Simulation summary

formula, space group, functional, result
Mg3NSb, Pm-3m, DFT-r2SCAN, volume of the conventional unit cell (5 atoms) 81.73 Å³; volume per atom 16.35 Å³
monoclinic C4H9Cl2F3O3PSSb, P21/c, r2SCAN+D3(BJ), cell volume 1275 Å³; number of atoms in the cell 96